DFT results

We ran r2SCAN+SOC on HfTi2N3 [P21/m] and found that its unit cell volume (Z = 2) is 123.1 Å³ and its volume per atom is 10.26 Å³.
When SrBaTi<sub>2</sub>O<sub>6</sub> [P4/mmm] is calculated with PBEsol, the unit cell volume is 121.5 Å³, the number of formula units Z is 1 and the volume per atom is 12.15 Å³.
We ran optB88-vdW on Rb2CaPbO4 [P2/m] and found that its unit cell volume is 138.6 Å³, its number of atoms in the cell is 8 and its volume per atom is 17.33 Å³.
When BaV2O5(SeO3) [Pnma] is calculated with PBE+D3, the unit cell volume is 683.0 Å³ and the number of atoms in the cell is 48.
We ran r²SCAN on Pd<sub>2</sub>Zn<sub>4</sub>GaAl [P-6m2] and found that its unit cell volume is 122.9 Å³ and its number of atoms in the cell is 8.
When Al<sub>3</sub>InN<sub>2</sub>P<sub>2</sub> [R3m] is calculated with SevenNet-l3i5 (machine-learned potential), the unit cell volume (hexagonal axes) is 779.5 Å³ and the number of formula units Z is 6.
When Cu3Au-type Pt<sub>3</sub>Zn is calculated with PET-OMat-S (machine-learned potential), the unit cell volume (Z = 1) is 60.59 Å³.
We ran r2SCAN+rVV10 on Mn<sub>3</sub>MoS<sub>8</sub> [R-3m] and found that its unit cell volume (hexagonal axes, 36 atoms) is 685.5 Å³.
When Cs<sub>8</sub>Li<sub>4</sub>Ga<sub>3</sub>AlAs<sub>8</sub> [C2] is calculated with HSE06+D3, the unit cell volume is 1274 Å³ and the number of formula units Z is 2.
We ran PBEsol on SnGe9 [Imm2] and found that its unit cell volume is 478.8 Å³, its number of formula units Z is 2 and its volume per atom is 23.94 Å³.
When Ag<sub>3</sub>ScAl<sub>2</sub>O<sub>6</sub> [C2/m] is calculated with MACE-MPA-0+D3(BJ) (machine-learned potential), the unit cell volume is 289.3 Å³ and the number of formula units Z is 2.
We ran r²SCAN on WMo<sub>3</sub> [Fm-3m] and found that its unit cell volume is 251.4 Å³ and its number of formula units Z is 4.
When Ti2C [Fd-3m] is calculated with GFN1-xTB (tight binding), the unit cell volume (48 atoms) is 608.8 Å³.
When CaCO<sub>3</sub> (calcium carbonate) [P2<sub>1</sub>] is calculated with r²SCAN, the unit cell volume (Z = 2) is 116.1 Å³.
We ran r2SCAN+rVV10 on LuBiSe<sub>3</sub> [C2/m] and found that its unit cell volume (Z = 4) is 575.2 Å³.
We ran WC on Ga<sub>4</sub>P<sub>3</sub>Sb [Amm2] and found that its unit cell volume is 359.2 Å³ and its number of formula units Z is 2.
We ran MACE-MPA-0 (machine-learned potential) on InN (indium mononitride) [R3m] and found that its unit cell volume (hexagonal axes, Z = 15) is 486.1 Å³ and its volume per atom is 16.20 Å³.
When SnGe [R-3m] is calculated with PET-MAD-S 1.6 (machine-learned potential), the unit cell volume (hexagonal axes) is 348.5 Å³, the number of formula units Z is 6 and the volume per atom is 29.04 Å³.
When Ag<sub>2</sub>MgGeSeTe<sub>3</sub> [Cm] is calculated with PBEsol, the unit cell volume is 472.8 Å³ and the number of atoms in the cell is 16.
We ran r2SCAN+U on MnGeF<sub>6</sub> [Fm-3m] and found that its unit cell volume is 474.9 Å³ and its number of formula units Z is 4.
We ran LDA on bcc vanadium metal and found that its unit cell volume is 25.11 Å³, its number of atoms in the cell is 2 and its volume per atom is 12.55 Å³.
When CsLiZnF<sub>6</sub> [P312] is calculated with r2SCAN+D3(BJ)-ATM, the unit cell volume is 146.1 Å³ and the number of formula units Z is 1.
We ran r2SCAN+D3(BJ) on α-molybdenum diboride and found that its unit cell volume (Z = 1) is 25.89 Å³ and its volume per atom is 8.629 Å³.
We ran r²SCAN on antiperovskite Ca3SnO [Pm-3m] and found that its unit cell volume (5 atoms) is 111.8 Å³.
We ran r2SCAN+rVV10 on NaCa3Cu2O6 [Cm] and found that its unit cell volume is 289.4 Å³, its number of formula units Z is 2 and its volume per atom is 12.06 Å³.
We ran SevenNet-0 (machine-learned potential) on hexagonal YH<sub>3</sub>O<sub>3</sub> [P6<sub>3</sub>/m] and found that its unit cell volume is 124.9 Å³ and its number of atoms in the cell is 14.
When Zr<sub>2</sub>In<sub>3</sub> [P4/m] is calculated with r²SCAN, the unit cell volume is 221.6 Å³, the number of atoms in the cell is 10 and the volume per atom is 22.16 Å³.
We ran PBE+D3 on halite (common salt) and found that its unit cell volume (Z = 4) is 173.6 Å³ and its volume per atom is 21.70 Å³.
We ran PBEsol on WMoSi<sub>4</sub> [C2/m] and found that its unit cell volume is 160.0 Å³ and its number of atoms in the cell is 12.
When In<sub>6</sub>As<sub>2</sub>Se<sub>3</sub>S [C2] is calculated with PBEsol, the unit cell volume (24 atoms) is 556.1 Å³.
We ran r2SCAN+rVV10 on PBr5 [P4/nmm] and found that its unit cell volume (Z = 2) is 406.6 Å³.
When GaAl3AsSb3 [R3m] is calculated with r²SCAN, the unit cell volume (hexagonal axes) is 662.8 Å³, the number of formula units Z is 3 and the volume per atom is 27.62 Å³.